Computed values

According to r²SCAN+D3(BJ)+SOC, a (110)-oriented MgHfPtZn surface (F-43m) (4.5-Å-thick slab) has a work function Φ of 4.13 eV.
According to r²SCAN+rVV10, KLiTlI3 (P21/m) has a Li quadrupolar coupling constant CQ (absolute value) of 0.037 MHz, a maximum lithium nuclear quadrupole resonance (NQR) frequency of 0.020 MHz, a principal component of the electric field gradient at the thallium site of 1.95 ×10²¹ V/m² and a η of the EFG at Tl of 0.67.
At the PET-OMat-S (machine-learned potential) level, Mo2Ru4AgAl (R-3m) (uniaxially strained by -3.6% along [0001], zero transverse strain) shows a lowest zone-center optical phonon frequency (negative if imaginary) of 117.2 cm-1.
At the r2SCAN level, Rh2SbTe6 (R-3) shows a D_calc of 7.46 g/cm3, a formation energy with respect to competing phases of 16 meV/atom, an energy of cohesion of 3.34 eV atom⁻¹ and a D(EF) of 0.27 per eV per atom.
At the r2SCAN level, Pr2NdPmN4 (P2/m) shows a V/N of 17.3 Å³ per atom.
According to r2SCAN, YPt2Ag (P4/mmm) has a ΔHf of -0.85 eV atom⁻¹.
At the r²SCAN+rVV10 level, BaRhGa (P4/nmm) shows an interband part of Im ε(ω) at a photon energy of 3 eV of 8.0 and an interband part of Im ε(ω) at a photon energy of 5 eV of 3.7.
According to HSE06, In2Rh3O8 (C2/m) has a theoretical lowest direct bandgap of 0.60 eV.
At the RPBE level, double perovskite strontium aluminum niobate shows an electronic dielectric constant of 4.56.
According to r2SCAN, Mg2Pd2Al (Immm) has an average Bader charge of Mg of 1.57 e, an average Bader charge of Pd of -2.28 e and an average Bader charge of Al of 1.43 e.
According to r2SCAN, CeFeSi (P4/nmm) (remark: metallic, and in good metals electrons carry most of the heat) has a bulk-to-shear modulus ratio of 1.55, a speed of sound (longitudinal) of 4.04 km/s, a S-wave velocity VS of 2.38 km/s, an average speed of sound of 2.64 km/s, a θ_Debye of 295 K and a theoretical minimum κL of 0.69 W m⁻¹ K⁻¹.
According to HSE06, K2MoI4Cl2 (C2/m) has a maximum magnitude of the atomic-sphere moment μ(Mo) of 1.41 Bohr magnetons.